DFT results

Within r²SCAN+rVV10, InPb2Br5 (P2_1/c, no. 14) is found to have a hole mass (at 2° from the normal to the bc plane) of 0.72 m_e, a hole mass (at 2° from c) of 1.2 m_e and a hole mass (along b) of 1.4 m_e. Within r2SCAN meta-GGA, Sc2Se3 (P-31c, no. 163) is found to have a hole mass (in the ab plane) of 0.38 m_e and a hole mass (along c) of 1.3 m_e. In5TlS6 (P2_1/m, no. 11) was studied in r²SCAN+rVV10, where its hole mass (at 18° from the normal to the ab plane) equals 0.35 m_e, its hole mass (along b) equals 0.41 m_e and its hole mass (at 18° from a) equals 1.6 m_e. V2ZnBa2O8 (P2_1/c, no. 14) was studied in r2SCAN meta-GGA, where its hole mass (at 8° from c) equals 16 m_e and its hole mass (along b) equals 33 m_e. SnMgO3 (Pnma, no. 62) was studied in r2SCAN meta-GGA, where its hole mass (along b) equals 1.9 m_e, its hole mass (along a) equals 5.6 m_e and its hole mass (along c) equals 22 m_e. Within r²SCAN+U, TiMnSb2O8 (Cmmm, no. 65) is found to have a hole mass (along a) of 6.2 m_e, a hole mass (along c) of 7.0 m_e and a hole mass (along b) of 49 m_e. LuGaO3 (P63cm) was studied in r2SCAN meta-GGA, where its hole mass (in the ab plane) equals 7.5 m_e and its hole mass (along c) equals 4.0 m_e. Within r²SCAN+rVV10, Bi2PoSe2 (R3m, no. 160) is found to have a hole mass (in the ab plane) of 0.28 m_e and a hole mass (along c) of 0.40 m_e. SnScCuTe3 (Pnma, no. 62) was studied in r²SCAN+rVV10, where its hole mass (along b) equals 0.27 m_e, its hole mass (along c) equals 0.80 m_e and its hole mass (along a) equals 0.91 m_e. Within r²SCAN+rVV10, C6H6Cl2CuN4 (P2_1, no. 4) is found to have a hole mass (along a) of 4.9 m_e. In2CuRbBr8 (R-3, no. 148) was studied in r²SCAN+rVV10, where its hole mass (in the ab plane) equals 12 m_e. Within r2SCAN meta-GGA, V3Sb(PO4)6 (P1) is found to have a hole mass (at 13° from [1−1−1]) of 7.6 m_e and a hole mass (at 22° from [11−1]) of 16 m_e. YErTl2S4 (P2/m, no. 10) was studied in r²SCAN+rVV10, where its hole mass (normal to the ab plane) equals 0.20 m_e, its hole mass (along a) equals 0.62 m_e and its hole mass (along b) equals 0.62 m_e. Within r²SCAN+rVV10, CuC10N2H8I2Cl2 (P-1) is found to have a hole mass (at 18° from b) of 38 m_e. KFrI2 (R-3m, no. 166) was studied in r²SCAN+rVV10, where its hole mass (in the ab plane) equals 2.7 m_e and its hole mass (along c) equals 2.5 m_e. Within r²SCAN+rVV10, C6H3B3F9K3 (P-1, no. 2) is found to have a hole mass (at 8° from c) of 30 m_e. GaCs5Br6 (C2/m, no. 12) was studied in r²SCAN+rVV10, where its hole mass (at 3° from [10−1]) equals 4.2 m_e, its hole mass (at 3° from [101]) equals 11 m_e and its hole mass (along b) equals 44 m_e. Within r2SCAN meta-GGA, Zr2ZnSrN4 (Cmcm, no. 63) is found to have a hole mass (along a) of 1.0 m_e, a hole mass (along c) of 1.2 m_e and a hole mass (along b) of 3.4 m_e. Within r2SCAN meta-GGA, ordered Rb0.5Li0.5F (C2/c, no. 15) is found to have a hole mass (at 17° from c) of 15 m_e and a hole mass (at 17° from the normal to the bc plane) of 24 m_e. Within r2SCAN meta-GGA, Ag2MgZr2F14 (C2/m) is found to have a hole mass (along b) of 1.8 m_e and a hole mass (at 5° from a) of 27 m_e. Within r2SCAN meta-GGA, Nb4HfBa3O15 (P4bm, no. 100) is found to have a hole mass (along c) of 0.27 m_e. Within r2SCAN meta-GGA, HgTlNa2F8 (P-1, no. 2) is found to have a hole mass (at 6° from the normal to the bc plane) of 37 m_e. RbCdRhCl6 (P312) was studied in r²SCAN+rVV10, where its hole mass (in the ab plane) equals 6.4 m_e and its hole mass (along c) equals 14 m_e. Within r²SCAN+U, MnZn2TeO6 (C2/c, no. 15) is found to have a hole mass (along b) of 1.6 m_e, a hole mass (at 4° from [10−1]) of 4.8 m_e and a hole mass (at 28° from [101]) of 14 m_e.